Zr6In2ON (I4/mmm) / r²SCAN / interband ε2 (3 eV) 15 / interband ε2 (5 eV) 6.9
Ba2SrIn2Bi4 (C2/m, monoclinic) / r2SCAN+rVV10 / interband ε2 (0.5 eV) 14 / interband ε2 (0.75 eV) 9.7 / interband ε2 (1 eV) 7.4 / interband ε2 (1.25 eV) 8.8 / interband ε2 (1.5 eV) 9.4 / interband ε2 (2 eV) 13
Ta4BC (P2/m, monoclinic) / r²SCAN / interband ε2 (3 eV) 17 / interband ε2 (5 eV) 11
Ba2RhSbO6 (Fm-3m, cubic) / r²SCAN / interband ε2 (3 eV) 2.8 / interband ε2 (5 eV) 4.2
YMgPd2Ga2 (P-3m1, trigonal) / r²SCAN / interband ε2 (3 eV) 6.6 / interband ε2 (5 eV) 6.8
Hf2Zr2C3 (C2/m, monoclinic) / r²SCAN / interband ε2 (0.5 eV) 23 / interband ε2 (0.75 eV) 14 / interband ε2 (1 eV) 16 / interband ε2 (1.25 eV) 19 / interband ε2 (1.5 eV) 18 / interband ε2 (2 eV) 12
Li6Tl3In (P21/m, monoclinic) / r²SCAN / interband ε2 (0.5 eV) 104 / interband ε2 (0.75 eV) 80 / interband ε2 (1 eV) 53 / interband ε2 (1.25 eV) 39 / interband ε2 (1.5 eV) 35 / interband ε2 (2 eV) 17
MgIr2B2 (Fddd, orthorhombic) / r²SCAN / interband ε2 (0.5 eV) 76 / interband ε2 (0.75 eV) 17 / interband ε2 (1 eV) 8.0 / interband ε2 (1.25 eV) 8.8 / interband ε2 (1.5 eV) 14 / interband ε2 (2 eV) 17
Fe5As (Cmmm, orthorhombic) / r²SCAN / interband ε2 (0.5 eV) 71 / interband ε2 (0.75 eV) 43 / interband ε2 (1 eV) 35 / interband ε2 (1.25 eV) 29 / interband ε2 (1.5 eV) 27 / interband ε2 (2 eV) 20
PaPt2Zn (R-3m, rhombohedral) / r²SCAN / interband ε2 (0.5 eV) 58 / interband ε2 (0.75 eV) 45 / interband ε2 (1 eV) 29 / interband ε2 (1.25 eV) 23 / interband ε2 (1.5 eV) 25 / interband ε2 (2 eV) 22
NaAgCl5 (C2/c) / r2SCAN+rVV10 / interband ε2 (0.5 eV) 0.99 / interband ε2 (0.75 eV) 0.23 / interband ε2 (1 eV) 0.11 / interband ε2 (1.25 eV) 0.63 / interband ε2 (1.5 eV) 1.1 / interband ε2 (2 eV) 2.4
Ag2ZnInS4 (I-4, tetragonal) / r²SCAN / interband ε2 (3 eV) 0.91 / interband ε2 (5 eV) 4.8
Y2Mg5 (Ibam, orthorhombic) / r²SCAN / interband ε2 (3 eV) 8.0 / interband ε2 (5 eV) 3.4
Ca2Ni2RhGe2 (Pmma, orthorhombic) / r²SCAN / interband ε2 (0.5 eV) 44 / interband ε2 (0.75 eV) 43 / interband ε2 (1 eV) 45 / interband ε2 (1.25 eV) 36 / interband ε2 (1.5 eV) 24 / interband ε2 (2 eV) 15
ordered BiAs0.5P0.5 (R3m, rhombohedral) / r2SCAN+rVV10 / interband ε2 (3 eV) 35 / interband ε2 (5 eV) 7.2
Ti3Mn (Cmcm, orthorhombic) / r²SCAN / interband ε2 (3 eV) 19 / interband ε2 (5 eV) 6.3
La2MgPt4Sb3 (P-4m2, tetragonal) / r²SCAN / interband ε2 (3 eV) 11 / interband ε2 (5 eV) 7.7
La2Ni3PtSb4 (P-4m2, tetragonal) / r²SCAN / interband ε2 (0.5 eV) 54 / interband ε2 (0.75 eV) 43 / interband ε2 (1 eV) 27 / interband ε2 (1.25 eV) 20 / interband ε2 (1.5 eV) 19 / interband ε2 (2 eV) 16
TiPd3Zn2 (P4/mmm, tetragonal) / r²SCAN / interband ε2 (0.5 eV) 48 / interband ε2 (0.75 eV) 46 / interband ε2 (1 eV) 44 / interband ε2 (1.25 eV) 32 / interband ε2 (1.5 eV) 26 / interband ε2 (2 eV) 16
ThBi (Pm-3m) / r2SCAN+rVV10 / interband ε2 (3 eV) 20 / interband ε2 (5 eV) 9.7
RhCu2Zn3 (Cmmm, orthorhombic) / r²SCAN / interband ε2 (0.5 eV) 98 / interband ε2 (0.75 eV) 48 / interband ε2 (1 eV) 32 / interband ε2 (1.25 eV) 24 / interband ε2 (1.5 eV) 22 / interband ε2 (2 eV) 12
ordered ScSe0.2S0.8 (R-3m, rhombohedral) / r²SCAN / interband ε2 (0.5 eV) 69 / interband ε2 (0.75 eV) 24 / interband ε2 (1 eV) 10 / interband ε2 (1.25 eV) 5.8 / interband ε2 (1.5 eV) 3.3 / interband ε2 (2 eV) 2.5
Sc4PtGaO (Cmcm, orthorhombic) / r²SCAN / interband ε2 (3 eV) 11 / interband ε2 (5 eV) 9.4
Sc2InS (R3m, rhombohedral) / r²SCAN / interband ε2 (0.5 eV) 60 / interband ε2 (0.75 eV) 31 / interband ε2 (1 eV) 17 / interband ε2 (1.25 eV) 19 / interband ε2 (1.5 eV) 17 / interband ε2 (2 eV) 18
K2AgPdF6 (Fm-3m) / r²SCAN / interband ε2 (3 eV) 1.2 / interband ε2 (5 eV) 0.39
Sr2Pt4GaSb3 (P-4m2, tetragonal) / r²SCAN / interband ε2 (3 eV) 6.3 / interband ε2 (5 eV) 6.7
Zr5ZnBi3 (P63/mcm, hexagonal) / r²SCAN / interband ε2 (0.5 eV) 61 / interband ε2 (0.75 eV) 42 / interband ε2 (1 eV) 36 / interband ε2 (1.25 eV) 30 / interband ε2 (1.5 eV) 26 / interband ε2 (2 eV) 19
ErNiIn (P-62m) / r²SCAN / interband ε2 (3 eV) 15 / interband ε2 (5 eV) 6.2
Sc3Ru (Immm) / r²SCAN / interband ε2 (0.5 eV) 46 / interband ε2 (0.75 eV) 32 / interband ε2 (1 eV) 26 / interband ε2 (1.25 eV) 22 / interband ε2 (1.5 eV) 19 / interband ε2 (2 eV) 16
LaCo2Ru (R-3m, rhombohedral) / r²SCAN / interband ε2 (0.5 eV) 39 / interband ε2 (0.75 eV) 50 / interband ε2 (1 eV) 25 / interband ε2 (1.25 eV) 29 / interband ε2 (1.5 eV) 30 / interband ε2 (2 eV) 28
Ta2Al5Ge5 (Cmcm, orthorhombic) / r²SCAN / interband ε2 (0.5 eV) 38 / interband ε2 (0.75 eV) 39 / interband ε2 (1 eV) 33 / interband ε2 (1.25 eV) 30 / interband ε2 (1.5 eV) 29 / interband ε2 (2 eV) 25
ZnPdRh2O6 (Cmmm, orthorhombic) / r²SCAN / interband ε2 (0.5 eV) 22 / interband ε2 (0.75 eV) 15 / interband ε2 (1 eV) 7.1 / interband ε2 (1.25 eV) 4.6 / interband ε2 (1.5 eV) 3.2 / interband ε2 (2 eV) 2.8